First-principles data

1. Ba3Ru2O7 (I4/mmm): MACE-MPA-0 (machine-learned potential) volume of the conventional unit cell 357.7 Å³, number of atoms in the cell 24